First-principles data

## orthorhombic GeIrO4 in Cmmm
r2SCAN results
average volume per atom: 10 Å³ per atom

## cubic Sr2LaSbO6 in Fm-3m
r2SCAN with spin–orbit coupling results
valence-band split-off energy: 0.018 eV
energy separation of the spin-split valence bands: 0.00 meV
valence-band linear Rashba/Dresselhaus spin-splitting coefficient: 0.00 eV Å
conduction band spin-splitting energy: 0.00 meV
linear spin-splitting coefficient of the conduction band: 0.00 eV Å

## monoclinic BiMnSe2I in C2/m
r2SCAN+rVV10 results
vibrational Helmholtz free energy at 50 K: 19 meV/atom
vibrational Helmholtz free energy at 100 K: 11 meV/atom
vibrational Helmholtz free energy at 200 K: -18 meV/atom
vibrational Helmholtz free energy at 298 K: -59 meV/atom
vibrational Helmholtz free energy at 600 K: -228 meV/atom
vibrational Helmholtz free energy at 1000 K: -513 meV/atom

## rhombohedral MnCrTe3 in R-3
r2SCAN+rVV10 results
stiffness coefficient c15: -2.0 GPa

## monoclinic Au2SbS2 in C2/m, conduction-band electrons
r2SCAN with spin–orbit coupling results
remark: The undoped crystal's own electrons and holes change the coefficient by 10 μV/K or more up to 10¹⁹ per cm³ at 900 K, and the second set's often at heavier doping and lower temperature too. Those values hang on the gap, and on giving electrons and holes the same relaxation time. r2SCAN usually makes a gap too narrow. HSE06 gives these bands a gap of 1.18 eV
maximum S²σ/τ at 300 K: 9.9 ×10¹⁰ W/(m K² s)
maximum S²σ/τ at 600 K: 19 ×10¹⁰ W/(m K² s)
maximum S²σ/τ at 900 K: 29 ×10¹⁰ W/(m K² s)

## orthorhombic ordered Sc0.25Al0.75N in Amm2
DD-PBE0 results
calculated bandgap energy: 4.3 eV

## monoclinic Fr2Tl3F5 in C2/m
r2SCAN results
mean Bader effective charge QB of Fr: 0.91 e
mean Bader effective charge QB of Tl: 0.81 e
mean Bader effective charge QB of F: -0.85 e

## cubic Fe3Pd4Al8 in Pm-3m, double counting: fixed, bands: pbesol, kelvin: 600
PBEsol+DMFT at 600 K with a fixed double counting results
minimum of the magnetic-ion character at the VBM and at the CBM (DMFT, 0 if gapless or if the gap is set by a wide band): 0.00 %

## hexagonal KCdGeO3F in P-6m2, at the lattice parameters of KSrGeO3F
r2SCAN results
⟨dNN⟩: 2.032 Å
⟨dNN⟩ (Cd site, 2-fold coordination): 2.304 Å

## Co4Ni, slab cut parallel to the (110) plane, thickness ≈ 8 Å, indexed as {210} in the underlying cubic cell, Ru substituted for the outermost Co
PBEsol results
magnetization M: 1.4 μ_B/atom

## rhombohedral BiSc6O12 in R-3
r2SCAN results
E_form: -3.1 eV/atom

## LaZrCu in Cmcm, (100) surface, 10.1 Å film
PBEsol results
calculated bandgap energy: 0.0 eV

## tetragonal perovskite SrZrO3, point defect v_O, lattice site 4a (0 0 0.25), growth environment most favourable for its incorporation
r2SCAN with HSE06 band edges results
remark: further charges may be stable; The perfect crystal gains by a distortion that a defect or a carrier set off in another calculation, so it is probably unstable at 0 K, and these numbers are for the undistorted form
energy of formation for net charge +2 with the electron chemical potential at the VBM: -6.95 eV
energy of formation for net charge +1 with the electron chemical potential at the VBM: -3.27 eV
energy of formation for net charge 0 with the electron chemical potential at the VBM: 1.04 eV

## RbPbGaTe3 in Cmcm
r2SCAN+rVV10 results
mean Bader effective charge QB of Rb: 0.80 e
mean Bader effective charge QB of Pb: 0.78 e
mean Bader effective charge QB of Ga: 0.65 e
mean Bader effective charge QB of Te: -0.74 e

## Cu2BeSnS4 in I-42m, Sn vacancy, in the growth that favours it most
r2SCAN with HSE06 band edges results
remark: further charges may be stable
energy of formation for net charge +2 with the electron chemical potential at the VBM: 3.17 eV
energy of formation for net charge +1 with the electron chemical potential at the VBM: 3.11 eV
energy of formation for net charge -1 with the electron chemical potential at the VBM: 4.33 eV
energy of formation for net charge -2 with the electron chemical potential at the VBM: 4.70 eV
energy of formation for net charge -3 with the electron chemical potential at the VBM: 6.18 eV

## hexagonal Sc4ZnSnN2 in P-6m2
r2SCAN results
average volume per atom: 16 Å³ per atom

## monoclinic C14H10CuN6O4 in Cc
r2SCAN+rVV10 results
3d-projected electron count per Cu site in the occupied bands: 9.2
occupied Cu 3d band centre relative to the VBM: -2.39 eV
2p-projected electron count per C site in the occupied bands: 2.6
occupied C 2p band centre relative to the VBM: -5.47 eV
2p-projected electron count per O site in the occupied bands: 4.7
occupied O 2p band centre relative to the VBM: -4.50 eV

## monoclinic HfSnS4 in C2/m
r2SCAN+rVV10 results
linear pressure coefficient of Eg: -157 meV/GPa
calculated dE_g/d ln V: 4.08 eV
calculated V(∂Eg^dir/∂V): 3.07 eV
bulk modulus of elasticity: 25.9 GPa

## CrAs2F in C2
r2SCAN results
avg. Bader vol. (Cr): 11.4 Å³
avg. Bader vol. (As): 24.4 Å³
avg. Bader vol. (F): 12.8 Å³

## rhombohedral Ni3Cu2 in R-3m
r2SCAN results
ρλ along the worst axis: 14.4 ×10⁻¹⁶ Ω m²

## tetragonal Pt5Mn in P4/mmm
r2SCAN results
remark: not the ground state
average volume per atom: 15 Å³ per atom

## C4H12CaO10 in P-1, electrons
r2SCAN with spin–orbit coupling results
remark: The electrons are so heavy that they may hop rather than move in bands, which the calculation assumes
Seebeck coefficient (1e+18 cm⁻³ doping, 600 K): -749 μV K⁻¹
Seebeck coefficient (1e+19 cm⁻³ doping, 600 K): -551 μV K⁻¹
Seebeck coefficient (1e+20 cm⁻³ doping, 600 K): -352 μV K⁻¹
Seebeck coefficient (1e+21 cm⁻³ doping, 600 K): -156 μV K⁻¹

## rhombohedral ScNiRu2Ga4 in R-3m
r2SCAN results
E_form: -0.4 eV/atom

## Mg14AlSn in P-6m2
r2SCAN results
D_calc: 2.28 g/cm3
E_compound − E_competing phases: 40 meV/atom
cohesive energy (E_coh): 1.94 eV/atom
electronic DOS g(EF): 0.40 per eV per atom

## tetragonal Mg4AuIn2 in I4/mmm
r2SCAN results
temperature coefficient of resistivity at 300 K: 0.35 % per K
electrical resistivity at 77 K: 1.5 uOhm cm
ρ_wire (8 nm, 300 K, best of three axes): 17 uOhm cm
current-weighted MFP at 300 K: 17 nm
τ_Drude (300 K): 13 fs
electronic contribution to the thermal conductivity at 300 K (Wiedemann–Franz law): 94 W m-1 K-1

## orthorhombic Pt3Au(110) slab in Pmmm, 9.1 Å thin film
EAM (force field) results
surface energy per unit area: 1.1 J/m2

## Li2BeBr4 in I-42m
r2SCAN+rVV10 results
4p-projected electron count per Br site in the occupied bands: 5.5
occupied Br 4p band centre relative to the VBM: -1.30 eV

## trigonal TiSn2S3Se3 in P3m1
vdW-DF3-opt1 results
E_form: -0.7 eV/atom

## tetragonal ordered Mg0.5Hg0.5Se in P-4m2, point defect Hg_Mg, growth conditions most conducive to defect formation
r2SCAN+rVV10 with HSE06 band edges results
energy of formation for net charge +2 with the electron chemical potential at the VBM: 0.12 eV
energy of formation for net charge 0 with the electron chemical potential at the VBM: 0.06 eV

## tetragonal VRh2Pd in P4/mmm
r2SCAN results
zz component of the Pd electric-field-gradient tensor in its principal axis system: -2.61 ×10²¹ V/m²
palladium electric field gradient (EFG) asymmetry parameter: 0.00
modulus of the palladium nuclear quadrupole coupling e²Qq/h: 41.7 MHz
highest ν_NQR(Pd): 12.5 MHz

## cubic diamond (C), point defect W_i
r2SCAN with HSE06 band edges results
charge-state transition level (0/2+) referenced to the VBM: 1.05 eV
charge-state transition level (0/2+) under the CBM: 4.26 eV
charge-state transition level (−/0) referenced to the VBM: 3.82 eV
charge-state transition level (−/0) under the CBM: 1.49 eV
charge-state transition level (2−/−) referenced to the VBM: 4.74 eV
charge-state transition level (2−/−) under the CBM: 0.57 eV

## V(110) coating on SrHfO3(001) (orthorhombic perovskite type)
r2SCAN+rVV10 with HSE06 band edges results
ΦBn: 1.06 eV